{"compound": "Rb2CeAc2O6 (rubidium cerium actinium oxide)", "space_group": "C2/m, monoclinic", "method": "r²SCAN", "electrons per atom (filled shells, Rb 4p)": 5.9, "band centre from the valence band top (filled shells, Rb 4p) [eV]": -10.04, "electrons per atom (filled shells, Ce 5d)": 1.5, "band centre from the valence band top (filled shells, Ce 5d) [eV]": -1.77, "electrons per atom (filled shells, Ce 4f)": 0.9, "band centre from the valence band top (filled shells, Ce 4f) [eV]": -0.61}
{"compound": "Zr6IrSe2 (zirconium iridium selenide)", "space_group": "P-62m, hexagonal", "method": "r²SCAN", "electrons per atom (filled shells, Zr 4d)": 3.2, "band centre from the Fermi level (filled shells, Zr 4d) [eV]": -2.04, "electrons per atom (filled shells, Ir 5d)": 7.8, "band centre from the Fermi level (filled shells, Ir 5d) [eV]": -3.58, "electrons per atom (filled shells, Se 4p)": 4.4, "band centre from the Fermi level (filled shells, Se 4p) [eV]": -5.61}
{"compound": "intermetallic Mg3PtAl3Sn2", "space_group": "P-62m, hexagonal", "method": "r²SCAN", "electrons per atom (filled shells, Sn 5p)": 3.6, "band centre from the Fermi level (filled shells, Sn 5p) [eV]": -2.89}
{"compound": "Ba6Au3Sn", "space_group": "P21/m", "method": "r²SCAN", "electrons per atom (filled shells, Sn 5p)": 4.2, "band centre from the Fermi level (filled shells, Sn 5p) [eV]": -0.94}
{"compound": "intermetallic Sr2Ag4Sn3Bi", "space_group": "P-4m2, tetragonal", "method": "r²SCAN", "electrons per atom (filled shells, Ag 4d)": 9.8, "band centre from the Fermi level (filled shells, Ag 4d) [eV]": -5.06, "electrons per atom (filled shells, Sn 5s)": 1.7, "band centre from the Fermi level (filled shells, Sn 5s) [eV]": -7.29, "electrons per atom (filled shells, Sn 5p)": 3.4, "band centre from the Fermi level (filled shells, Sn 5p) [eV]": -2.28}
{"compound": "intermetallic Zr4RhBi2", "space_group": "I4/mcm, tetragonal", "method": "r²SCAN", "electrons per atom (filled shells, Bi 6p)": 3.7, "band centre from the Fermi level (filled shells, Bi 6p) [eV]": -2.81}
{"compound": "intermetallic ZrPdZnIn", "space_group": "F-43m, cubic", "method": "r²SCAN", "electrons per atom (filled shells, In 5s)": 1.2, "band centre from the Fermi level (filled shells, In 5s) [eV]": -7.02, "electrons per atom (filled shells, In 5p)": 2.8, "band centre from the Fermi level (filled shells, In 5p) [eV]": -3.54}
{"compound": "intermetallic La2Pt9Ga16", "space_group": "Immm, orthorhombic", "method": "r²SCAN", "electrons per atom (filled shells, Ga 4s)": 1.1, "band centre from the Fermi level (filled shells, Ga 4s) [eV]": -6.93, "electrons per atom (filled shells, Ga 4p)": 2.1, "band centre from the Fermi level (filled shells, Ga 4p) [eV]": -4.09}
{"compound": "Li5AlS4 (lithium aluminum sulfide)", "space_group": "P2_1/m, monoclinic", "method": "r²SCAN", "electrons per atom (filled shells, Al 3p)": 1.7, "electrons per atom (filled shells, S 3p)": 5.2, "band centre from the valence band top (filled shells, S 3p) [eV]": -1.57}
{"compound": "intermetallic Mg5In4Bi", "space_group": "P4/mmm, tetragonal", "method": "r²SCAN", "electrons per atom (filled shells, In 5s)": 1.6, "band centre from the Fermi level (filled shells, In 5s) [eV]": -5.29, "electrons per atom (filled shells, In 5p)": 2.7, "band centre from the Fermi level (filled shells, In 5p) [eV]": -2.95, "electrons per atom (filled shells, Bi 6s)": 1.9, "band centre from the Fermi level (filled shells, Bi 6s) [eV]": -11.20}
{"compound": "Pt2CuSi4", "space_group": "Cc", "method": "r²SCAN", "electrons per atom (filled shells, Pt 5d)": 8.9, "band centre from the Fermi level (filled shells, Pt 5d) [eV]": -4.85, "electrons per atom (filled shells, Cu 3d)": 9.7, "band centre from the Fermi level (filled shells, Cu 3d) [eV]": -3.81, "electrons per atom (filled shells, Si 3p)": 2.7, "band centre from the Fermi level (filled shells, Si 3p) [eV]": -4.08}
{"compound": "Mn5AuCl12 (manganese gold chloride)", "space_group": "C2/m, monoclinic", "method": "r²SCAN+U+rVV10", "electrons per atom (filled shells, Au 5d)": 9.4, "band centre from the valence band top (filled shells, Au 5d) [eV]": -2.95, "electrons per atom (filled shells, Mn 3d)": 5.2, "band centre from the valence band top (filled shells, Mn 3d) [eV]": -3.08, "electrons per atom (filled shells, Cl 3p)": 5.6, "band centre from the valence band top (filled shells, Cl 3p) [eV]": -2.88}
{"compound": "intermetallic Sc4ZnGaAl2", "space_group": "R-3m, rhombohedral", "method": "r²SCAN", "electrons per atom (filled shells, Sc 3d)": 2.0, "band centre from the Fermi level (filled shells, Sc 3d) [eV]": -1.75, "electrons per atom (filled shells, Zn 3d)": 9.9, "band centre from the Fermi level (filled shells, Zn 3d) [eV]": -7.34, "electrons per atom (filled shells, Ga 4s)": 1.2, "band centre from the Fermi level (filled shells, Ga 4s) [eV]": -6.74}
{"compound": "K3Ca2SbO6", "space_group": "C2/m", "method": "r²SCAN", "electrons per atom (filled shells, K 3p)": 6.0, "band centre from the valence band top (filled shells, K 3p) [eV]": -12.30, "electrons per atom (filled shells, Sb 5s)": 0.8, "band centre from the valence band top (filled shells, Sb 5s) [eV]": -6.73, "electrons per atom (filled shells, Sb 5p)": 1.1, "band centre from the valence band top (filled shells, Sb 5p) [eV]": -3.40}
{"compound": "MgHfZr2", "space_group": "P4/mmm", "method": "r²SCAN", "electrons per atom (filled shells, Hf 5d)": 3.0, "band centre from the Fermi level (filled shells, Hf 5d) [eV]": -1.55, "electrons per atom (filled shells, Zr 4d)": 3.3, "band centre from the Fermi level (filled shells, Zr 4d) [eV]": -1.33}
{"compound": "As4La2O9", "space_group": "P-1, triclinic", "method": "r²SCAN", "electrons per atom (filled shells, La 5d)": 1.1, "band centre from the valence band top (filled shells, La 5d) [eV]": -3.27, "electrons per atom (filled shells, La 4f)": 0.2, "band centre from the valence band top (filled shells, La 4f) [eV]": -2.28, "electrons per atom (filled shells, As 4s)": 1.3, "band centre from the valence band top (filled shells, As 4s) [eV]": -6.92}